First-principles data

Crystal  Symmetry  Theory  Result
ScAsO$_{3}$  R3m  DFT-PBEsol  unit cell volume (hexagonal axes) 215.2 Å³; number of formula units Z 3
VF$_{4}$  P2$_{1}$/c  r²SCAN+U  unit cell volume (Z = 2) 127.7 Å³; volume per atom 12.77 Å³
Mo$_{2}$Al$_{3}$  I4/mmm  DFT-PBEsol  unit cell volume 151.3 Å³; number of formula units Z 2; volume per atom 15.13 Å³
CaP$_{6}$  Pm-3m  DFT-PBEsol  unit cell volume 180.7 Å³; number of formula units Z 1
Sc3ZrCu2  P4/mmm  DFT-r2SCAN  unit cell volume 115.3 Å³; number of atoms in the cell 6; volume per atom 19.22 Å³
Ca$_{2}$PdSn$_{6}$  Amm2  DFT-r2SCAN  unit cell volume 486.2 Å³; number of formula units Z 2
WPt4  I4/m  DFT-r2SCAN  unit cell volume (10 atoms) 152.2 Å³; volume per atom 15.22 Å³
La$_{2}$Au$_{6}$In  Fm-3m  DFT-PBEsol  unit cell volume 819.2 Å³; number of formula units Z 4
Na$_{3}$LuCl$_{6}$  R-3  DFT-PBEsol  unit cell volume (hexagonal axes) 769.0 Å³; number of atoms in the cell 30; volume per atom 25.63 Å³
Se  Pm-3m  DFT (LDA)  unit cell volume (1 atom) 22.29 Å³; volume per atom 22.29 Å³
EuIrSi  I41md  DFT-r2SCAN  unit cell volume (Z = 4) 250.7 Å³
ordered Hf$_{3}$Te$_{0.75}$S$_{0.25}$  P1  SevenNet-l3i5 (machine-learned potential)  unit cell volume (16 atoms) 342.9 Å³